{"compound": "argyrodite Li6PO5Cl", "method": "r2SCAN", "unit cell volume (52 atoms) [Å³]": 550.4}
{"compound": "Sr3HfMn2O9", "space_group": "#99", "method": "PET-OMat-S (machine-learned potential)", "conventional cell volume (15 atoms) [Å³]": 189.7}
{"compound": "ZrPdNiSi2", "space_group": "I-4m2", "method": "r2SCAN", "unit cell volume [Å³]": 147.0, "number of atoms in the cell": 10}
{"compound": "SnGeSe2", "space_group": "#166", "method": "OFR2", "unit cell volume (hexagonal axes, 12 atoms) [Å³]": 287.1, "volume per atom [Å³]": 23.93}
{"compound": "Ti3B27O9N25", "space_group": "#1", "method": "r2SCAN", "unit cell volume (Z = 1) [Å³]": 624.6}
{"compound": "CrB-type LaGa", "method": "r2SCAN", "conventional cell volume [Å³]": 224.5, "number of atoms in the cell": 8}
{"compound": "Y5Ru3", "space_group": "P4/mmm", "method": "r2SCAN", "volume of the conventional unit cell [Å³]": 190.1, "number of atoms in the cell": 8}
{"compound": "PdAuNiSn2", "space_group": "P3m1", "method": "PET-OMat-S (machine-learned potential)", "unit cell volume [Å³]": 94.60, "number of atoms in the cell": 5}
{"compound": "Ta2Pd", "space_group": "#140", "method": "LDA", "unit cell volume (12 atoms) [Å³]": 199.7}
{"compound": "ScCr2As2", "space_group": "#129", "method": "r²SCAN+rVV10", "unit cell volume [Å³]": 1389, "number of formula units Z": 16}
{"compound": "ReMoO6", "space_group": "#38", "method": "rev-vdW-DF2", "conventional cell volume [Å³]": 200.1, "number of atoms in the cell": 16}
{"compound": "W3V", "space_group": "#225", "method": "PBEsol", "unit cell volume [Å³]": 239.8, "number of formula units Z": 4}
{"compound": "ZnGeO3", "space_group": "#155", "method": "PBE", "unit cell volume (hexagonal axes, 30 atoms) [Å³]": 307.4, "volume per atom [Å³]": 10.25}
{"compound": "B2AlSb3", "space_group": "#119", "method": "PBEsol", "volume of the conventional unit cell [Å³]": 256.8, "number of atoms in the cell": 12}
{"compound": "Cs2KYF6", "space_group": "Fm-3m", "method": "r2SCAN", "volume of the unit cell [Å³]": 840.4, "number of atoms in the cell": 40}
{"compound": "CsRbSr2Sb2", "space_group": "#99", "method": "PET-OMAD-S (machine-learned potential)", "unit cell volume [Å³]": 271.2, "number of formula units Z": 1, "volume per atom [Å³]": 45.19}
{"compound": "Ga2Al3P3As2", "space_group": "Imm2", "method": "PET-OMAD-S (machine-learned potential)", "cell volume V [Å³]": 425.3, "number of atoms in the cell": 20}
{"compound": "CaZn3Se4", "space_group": "#6", "method": "PET-OMat-S (machine-learned potential)", "volume of the unit cell [Å³]": 211.5, "number of formula units Z": 1}
{"compound": "Cd3ZnTe4", "space_group": "#25", "method": "Stillinger-Weber (force field)", "cell volume V [Å³]": 259.9, "number of atoms in the cell": 8, "volume per atom [Å³]": 32.49}
{"compound": "K3NiSiO5", "space_group": "#12", "method": "r2SCAN", "cell volume V [Å³]": 710.8, "number of formula units Z": 4}
{"compound": "BiOBr", "space_group": "#62", "method": "r²SCAN+D3(BJ)", "unit cell volume (Z = 4) [Å³]": 262.0}
{"compound": "CaLuInO4", "space_group": "Imma", "method": "r2SCAN", "unit-cell volume (28 atoms) [Å³]": 409.9}
{"compound": "ZnGePAs", "space_group": "#9", "method": "r2SCAN", "cell volume (Z = 4) [Å³]": 337.8}
{"compound": "AgAu5Sn6", "space_group": "#12", "method": "r2SCAN", "unit cell volume (24 atoms) [Å³]": 542.4, "volume per atom [Å³]": 22.60}
{"compound": "ZnSiO3", "space_group": "#38", "method": "AM05+U", "unit-cell volume (10 atoms) [Å³]": 127.3}
{"compound": "C10H4Cl4N2O2", "space_group": "#15", "method": "r²SCAN+rVV10", "volume of the conventional unit cell (88 atoms) [Å³]": 1149}
{"compound": "VSnO2", "space_group": "R-3m", "method": "SevenNet-l3i5 (machine-learned potential)", "unit cell volume (hexagonal axes) [Å³]": 172.2, "number of atoms in the cell": 12}
{"compound": "Sc4Se3S2", "space_group": "#12", "method": "r2SCAN", "volume of the unit cell (18 atoms) [Å³]": 387.4}
{"compound": "Pt5InP", "space_group": "#123", "method": "r2SCAN", "conventional cell volume (Z = 1) [Å³]": 110.3}
{"compound": "Na2Cu3(SeO3)4", "space_group": "#2", "method": "r²SCAN+U", "unit cell volume (21 atoms) [Å³]": 337.3, "volume per atom [Å³]": 16.06}
{"compound": "NaYb(CO3)2", "space_group": "Pmc21", "method": "r2SCAN", "unit cell volume (20 atoms) [Å³]": 214.2, "volume per atom [Å³]": 10.71}
{"compound": "Nb6Mn6ZnGaSi4", "space_group": "P-62m", "method": "r2SCAN", "unit cell volume (18 atoms) [Å³]": 269.5}